Simulation summary

crystal, symmetry, system, functional, remark, calculated band gap [eV], lab value
Y2Li2In, "P4/mbm, #127", -, hybrid DFT (HSE06), -, 0.00, -
YVO4, I41/amd, -, WC, -, 2.87, band gap 3.8 eV
C8H6N2S6, "P21/c, #14", -, hybrid DFT (HSE06), -, 1.05, -
AlP, P42/mnm, on the lattice of AlAs, hybrid DFT (HSE06), -, 2.40, unstrained AlP (F-43m): band gap 2.5 eV (300 K)
Dy3Cu3Sb4, "I-43d, #220", -, hybrid DFT (HSE06), 4f levels left out, 0.60, -
Sr2LuInTe4, "P2/m, #10", at p = 3 GPa, HSE12s, -, 0.00, -
BaPt2Sb2, "P4/nmm, #129", -, hybrid DFT (HSE06), -, 0.00, "band gap 0 eV (CaBe2Ge2 type, a metal, no gap)"
CoMn3(PO4)4, Pm, -, hybrid DFT (HSE06), -, 2.17, -